Calculated properties

r2SCAN run on Y₃PdIn₃Si₂ in P6̄2m finished: unit cell volume = 195.1 Å³, number of formula units Z = 1
r2SCAN run on CuMoO₃ in P1̄ finished: unit cell volume = 148.4 Å³, number of atoms in the cell = 10, volume per atom = 14.84 Å³
PBE run on Si₃C₅ in P4̄3m finished: unit cell volume (8 atoms) = 74.20 Å³
r²SCAN+rVV10 run on La₂PbHO in P4/nmm finished: cell volume (Z = 2) = 223.7 Å³
r2SCAN run on Co₂Pd₂Pt in I4mm finished: volume of the unit cell = 135.3 Å³, number of formula units Z = 2, volume per atom = 13.53 Å³
PBEsol run on beta-Ga2Se3 in Cc finished: unit cell volume (20 atoms) = 489.1 Å³
PET-MAD-S 1.6 (machine-learned potential) run on zinc-blende GaP in F-43m finished: unit cell volume (8 atoms) = 161.8 Å³
r2SCAN run on La3CuO2S3 in Pnma finished: cell volume (36 atoms) = 695.9 Å³
LDA run on Ir₂CdGa in Fm3̄m finished: unit-cell volume (Z = 4) = 236.0 Å³
r2SCAN run on Pt₂Ni₃Pb₄ in P3m1 finished: cell volume = 171.0 Å³, number of atoms in the cell = 9
r2SCAN run on NbWCoCu in Pmm2 finished: cell volume V = 54.72 Å³, number of formula units Z = 1
r²SCAN+rVV10 run on Y2NBr3 in C2/m finished: unit-cell volume (24 atoms) = 610.3 Å³, volume per atom = 25.43 Å³
HSE06 run on BaSrAuAs in F4̄3m finished: unit-cell volume (Z = 4) = 478.7 Å³
PBE+D3(BJ) run on AlB2N3 in Amm2 finished: cell volume = 261.1 Å³, number of atoms in the cell = 24, volume per atom = 10.88 Å³
SevenNet-l3i5 (machine-learned potential) run on Sr₂HfTiO₆ in Pmm2 finished: volume of the unit cell (10 atoms) = 134.1 Å³, volume per atom = 13.41 Å³
r2SCAN run on ZrNb₂ in P6̄m2 finished: cell volume (Z = 1) = 58.77 Å³, volume per atom = 19.59 Å³
r²SCAN+rVV10 run on Ba₄US₆ in R3̄c finished: cell volume V (hexagonal axes, 66 atoms) = 1960 Å³, volume per atom = 29.69 Å³
r²SCAN+rVV10 run on Cs₂SnTe₃ in Pbca finished: unit cell volume (48 atoms) = 2272 Å³, volume per atom = 47.34 Å³
r2SCAN run on Al₃NAs₂ in P3m1 finished: cell volume V (Z = 1) = 110.0 Å³
HSE06 run on Mn₅Fe₃N₂ in I4/mmm finished: unit-cell volume = 251.2 Å³, number of atoms in the cell = 20, volume per atom = 12.56 Å³
PBEsol run on ScW₂C₃ in P6₃/mmc finished: cell volume V (Z = 2) = 131.3 Å³
r2SCAN run on hexagonal-diamond Ge in P6₃/mmc finished: volume of the conventional unit cell (4 atoms) = 91.33 Å³
r2SCAN run on HfRhNiCu in Pmmm finished: unit cell volume (Z = 1) = 55.23 Å³
r2SCAN run on Zn₃Al₃Ga₂ in R3̄m finished: volume of the unit cell (hexagonal axes, Z = 3) = 378.2 Å³